DFT results

Ba3Co2RuO9 (space group Cm)
functional: r2SCAN+U
closest Co–O contact distance: 1.85 Å
closest Ru–O contact distance: 1.92 Å
closest Ba–O contact distance: 2.80 Å

AlHf2N (space group Immm, No. 71)
functional: SevenNet-l3i5 (machine-learned potential)
softest optical mode frequency at q = 0 (negative if unstable): 108.5 cm^-1

K3RbPd2H4 (space group Amm2)
functional: EV93
hole effective mass (harmonic mean over directions): 1.378 m₀

Sc2Ti4Sn3N3 (space group C2/c)
functional: r²SCAN
Sc 3d partial density of states at the Fermi level per eV per Sc atom: 0.48
Ti 3d partial density of states at the Fermi level per eV per Ti atom: 1.09
Sn 5s partial density of states at the Fermi level per eV per Sn atom: 0.039
Sn 5p partial density of states at the Fermi level per eV per Sn atom: 0.25
N 2p partial density of states at the Fermi level per eV per N atom: 0.065

Ca2CuRh2 (space group Immm, No. 71)
functional: r²SCAN
closest Rh–Cu contact distance: 2.54 Å
closest Ca–Rh contact distance: 2.98 Å

CaAlB3O7 (space group Cmme), electrons
functional: HSE06+SOC
S at carrier concentration 1e+18 cm⁻³ and T = 300 K: -467 μV K⁻¹
S at carrier concentration 1e+19 cm⁻³ and T = 300 K: -273 μV K⁻¹
S at carrier concentration 1e+20 cm⁻³ and T = 300 K: -108 μV K⁻¹
S at carrier concentration 1e+21 cm⁻³ and T = 300 K: -33 μV K⁻¹

Sc3Cu2Au (space group P-3m1)
functional: r²SCAN
DOS(EF) (with SOC): 0.61 per eV per atom

tetragonal ADA (AsH6NO4)
functional: r²SCAN
hole eff. mass (ab plane): 9.0 m₀
hole effective mass along c: 29 m₀

Ba3Pt2In9 (space group Immm)
functional: r²SCAN
plasma frequency ωp: 2.98 eV
Fermi velocity vF (rms): 4.28 ×10⁵ m/s
figure of merit ρ0λ: 26.5 ×10⁻¹⁶ Ω m²
plasma frequency along the direction where it is lowest: 2.27 eV
maximum plasma frequency: 3.35 eV
ρ × λ (best axis): 21.6 ×10⁻¹⁶ Ω m²

CaPb4S5 (space group Immm, No. 71)
functional: SG4
mean atomic volume: 25.0 Å³/atom

GeRh6Sb3Sr (space group P-6m2, No. 187)
functional: r²SCAN
mean imaginary dielectric constant ε₂ due to interband transitions at wavelengths of 800 to 2500 nm: 25

HfNi8 (space group I4/mmm, No. 139)
functional: r²SCAN
calculated band gap: 0.00 eV

Ba2PbSe4Sr (space group P2/m, No. 10), (001) biaxial strain, ε = +0.75%
functional: LDA
mean atomic volume: 31.6 Å³/atom

VPd5Zn (space group P4/mmm)
functional: PET-OMat-S (machine-learned potential)
softest optical mode frequency at q = 0 (negative if unstable): 93.38 cm^-1

Ba2Cu2SSe2 (space group C2/m, No. 12), neutral V(Se) defect, supercell size: 28 atoms, reference: pure elements
functional: r²SCAN
E_form: 3.76 eV

AsFeTe (space group P2_1/c, No. 14)
functional: r²SCAN
iron electric field gradient (Vzz): 3.72 ×10²¹ V/m²
ηQ(Fe): 0.76
arsenic electric field gradient (Vzz): -20.7 ×10²¹ V/m²
ηQ(As): 0.80
size of the As NMR quadrupolar coupling CQ: 156 MHz
As NQR frequency ν_NQR (highest line): 85.8 MHz

wolframite-type MnMoO4 (space group P2/c, No. 13)
functional: r2SCANh
calculated band gap: 2.24 eV

C2N2 (space group Pbca, No. 61), at 0.5 GPa
functional: PET-OMat-S+D3(BJ) (machine-learned potential)
mean atomic volume: 16.5 Å³/atom

WTa2Al8 (space group C2/m), -3% uniaxial strain along [001], other dimensions held
functional: r²SCAN
near-Fermi-level density of states (DOS, window half-width ≈ 0.4 eV): 0.334 states/eV per atom
strain energy Es: 11.54 meV/atom
stress along the uniaxial loading direction (positive for tension): -8.244 GPa

AgPS4 (space group P-1, No. 2)
functional: r2SCAN+rVV10
valence-band separation Ev1 − Ev2: 0.39 eV

K3Ca2UO6 (space group C2/m)
functional: r2SCAN+U
number of 3p electrons per potassium atom in filled states: 5.9
occupied K 3p band center relative to the valence band maximum: -13.70 eV
number of 6d electrons per uranium atom in filled states: 1.7
occupied U 6d band center relative to the valence band maximum: -3.63 eV
number of 5f electrons per uranium atom in filled states: 2.6
occupied U 5f band center relative to the valence band maximum: -1.49 eV

film of Ag4SiO4(110) on Si2N2O(110)
functional: r2SCAN+rVV10 with HSE06 band edges
valence band offset (Ag4SiO4 relative to Si2N2O): 1.26 eV
conduction band offset (Ag4SiO4 relative to Si2N2O): -3.60 eV

PtIn3 (space group Pnma)
functional: r²SCAN
small-sphere absorption in water over the 400–700 nm range: 11 μm²/μm³
small-sphere absorption in water over the 700–1350 nm range: 3.0 μm²/μm³

GeIrNb (space group Pnma, No. 62)
functional: r²SCAN
small-sphere absorption in water over the 400–700 nm range: 11 μm²/μm³
small-sphere absorption in water over the 700–1350 nm range: 3.2 μm²/μm³

Sc2PtCu (space group P4/mmm)
functional: r²SCAN
λ_dip (reflectance): 410 nm
dip reflectance: 25 %

BaMg6N6Sr2 (space group P-31m, No. 162)
functional: rVV10
remark: doubtful: it includes the strain energy of another functional's geometry
enthalpy of formation: -0.79 eV/atom

Al4As4InSb (space group R3m, No. 160), (11-20) biaxial strain, ε = -1%
functional: r²SCAN
strain energy Es: 2.233 meV/atom
average of the two in-plane principal stresses (tension taken as positive): -1.429 GPa

BiCuS4Zr (space group Imma, No. 74), T = 300 K
functional: r²SCAN
median phonon mean free path for heat conduction: 73 nm
median vg of heat-carrying phonons: 2.1 km/s
median lifetime of heat-carrying phonons: 30 ps

Ag2CO3 (space group P2_1/m, No. 11)
functional: HSE06
calculated direct band gap: 2.65 eV
calculated SOC-corrected band gap: 1.87 eV
measured: band gap = 2.5 eV (monoclinic)

Sb3Sc2Y3 (space group P6_3/mcm, No. 193), spin-paired calculation
functional: r2SCAN+rVV10
enthalpy of formation: -1.08 eV/atom

BaIn2Te4 (space group P4/nbm, No. 125)
functional: r2SCAN+rVV10 shifted to the HSE06 gap
calculated offset of the absorption onset above the band gap: 0.91 eV
E_onset (direct absorption, α = 10/μm): 2.62 eV
α at 589 nm (direct transitions only): 0.13 per μm
photovoltaic efficiency limit of a 0.5 μm film from direct optical transitions: 10.1 %

ordered Hf0.5Zr2.5Si2 (space group P4/m, No. 83), (130) facet
functional: r²SCAN
work function: 3.78 eV